Calculations on Cr2MnFe [Pmmm] with DFT (r2SCAN) yield an interband ε2 (3 eV) of 29 and an interband ε2 (5 eV) of 9.2.
Calculations on tetragonal perovskite SrNbO3 [I4/mcm] with DFT (r2SCAN) yield an interband ε2 (0.5 eV) of 0.90, an interband ε2 (0.75 eV) of 0.30, an interband ε2 (1 eV) of 0.20, an interband ε2 (1.25 eV) of 0.18, an interband ε2 (1.5 eV) of 0.18 and an interband ε2 (2 eV) of 0.15.
Calculations on Zr2TiPdN [P4/mmm] with DFT (r2SCAN) yield an interband ε2 (0.5 eV) of 33, an interband ε2 (0.75 eV) of 25, an interband ε2 (1 eV) of 23, an interband ε2 (1.25 eV) of 28, an interband ε2 (1.5 eV) of 22 and an interband ε2 (2 eV) of 17.
Calculations on Ti4Mo5 [C2/m] with DFT (r2SCAN) yield an interband ε2 (0.5 eV) of 130, an interband ε2 (0.75 eV) of 69, an interband ε2 (1 eV) of 45, an interband ε2 (1.25 eV) of 34, an interband ε2 (1.5 eV) of 31 and an interband ε2 (2 eV) of 27.
With DFT (r2SCAN), we obtain for Mg2IrZn [Pmmn] an interband ε2 (3 eV) of 11 and an interband ε2 (5 eV) of 5.2.
Calculations on Ta2NbWB4 [Amm2] with DFT (r2SCAN) yield an interband ε2 (0.5 eV) of 47, an interband ε2 (0.75 eV) of 33, an interband ε2 (1 eV) of 28, an interband ε2 (1.25 eV) of 27, an interband ε2 (1.5 eV) of 28 and an interband ε2 (2 eV) of 21.
With r2SCAN+rVV10, we obtain for Sn2Te2Se [R-3m] an interband ε2 (0.5 eV) of 46, an interband ε2 (0.75 eV) of 22, an interband ε2 (1 eV) of 14, an interband ε2 (1.25 eV) of 11, an interband ε2 (1.5 eV) of 12 and an interband ε2 (2 eV) of 17.
With DFT (r2SCAN), we obtain for Ca3MgIn12 [P4/mmm] an interband ε2 (3 eV) of 5.3 and an interband ε2 (5 eV) of 3.4.